Within SCAN, V [Pm-3n] is found to have a unit cell volume (8 atoms) of 106.5 Å³. Within PBEsol, TiVWFeCo8 [Cm, no. 8] is found to have a unit cell volume of 260.4 Å³ and a number of formula units Z of 2. Zr2CTl MAX phase was studied in r2SCAN, where its unit cell volume (8 atoms) equals 148.4 Å³ and its volume per atom equals 18.55 Å³. ZnCu6Si [P-6m2] was studied in PET-MAD-S 1.6 (machine-learned potential), where its unit cell volume (8 atoms) equals 93.83 Å³ and its volume per atom equals 11.73 Å³.